Computed values

Formula & Symmetry & Theory & Vibrational free energy at 50 K [meV per atom] & Vibrational free energy at 100 K [meV per atom] & Vibrational free energy at 200 K [meV per atom] & Vibrational free energy at 298 K [meV per atom] & Vibrational free energy at 600 K [meV per atom] & Vibrational free energy at 1000 K [meV per atom] \\
\hline
triclinic SrCaB$_{5}$O$_{9}$Cl·H$_{2}$O & P1 & r²SCAN & 129 & 128 & 121 & 110 & 48 & -81 \\
trigonal CaMgZnF$_{6}$ & P$\bar{3}$1c & r²SCAN & 51 & 50 & 39 & 19 & -80 & -269 \\
orthorhombic Rb$_{2}$LiVO$_{4}$ & Cmc2$_{1}$ & r²SCAN & 60 & 57 & 41 & 17 & -93 & -293 \\
Na2BaAl4Si4O16 & Iba2 & r²SCAN & 89 & 88 & 80 & 66 & -8 & -157 \\
As2Se3 & C2/m & r²SCAN+rVV10 & 24 & 18 & -6 & -42 & -196 & -460 \\
Th3P4 & I-43d & r²SCAN & 33 & 29 & 11 & -18 & -149 & -382 \\
tetragonal Ag$_{3}$CuIn$_{4}$Te$_{8}$ & P$\bar{4}$ & r²SCAN+rVV10 & 18 & 9 & -22 & -65 & -240 & -533 \\
Ba2U2O7 & Imma & r²SCAN+U & 48 & 45 & 30 & 7 & -106 & -312 \\
CaMn2SnO6 & R3 & r²SCAN+U & 65 & 64 & 56 & 41 & -42 & -207 \\
Sr2CaS3 & Immm & r²SCAN+rVV10 & 32 & 29 & 12 & -16 & -144 & -374 \\